GdFeO3-type SRO, dilute Si dopant; DFT-r2SCAN (remark: it replaces Ru; with a chemical potential of -1.27 eV for the replaced atom); E_sol relative to the pure solute element: -5.57 eV
MgCl₂·10H₂O (space group C2/m, no. 12); r2SCAN+rVV10; E above hull: 1 meV/atom; cohesive energy: 3.62 eV atom⁻¹; density ρ: 1.66 g/cm3
AgF2 (space group Cmce); PBEsol+U; highest longitudinal-optic (LO) polar mode frequency: 498 cm^-1
NaLi₂LuP₂ (space group P-3m1, no. 164); MACE-MPA-0 (machine-learned potential); formation energy per atom: -0.89 eV atom⁻¹
anti-K2NiF4-type Ca₄Bi₂O, small electron polaron; r2SCAN+rVV10 (remark: no self-trapped carrier was found); polaron stabilization energy: 0.00 eV
CaCu (space group Cmcm, no. 63); DFT-r2SCAN; reflectivity (450 nm): 56 %; reflectivity (550 nm): 71 %; reflectivity (633 nm): 64 %; reflectivity (650 nm): 63 %
Fe₆Ga (space group R-3m, no. 166); DFT-r2SCAN; lowest antisite pair formation energy: 0.05 eV
HfNbCr4 (space group F-43m), -1.5% biaxial strain in the (110) plane; MACE-MPA-0 (machine-learned potential) (remark: without LO-TO splitting); ω_max(Γ): 311 cm^-1